First-principles data

crystal  symmetry  method  unit cell volume [Å³]  number of atoms in the cell  volume per atom [Å³]
AgTiF6  P21/c  r2SCAN+U  214.7  16  13.42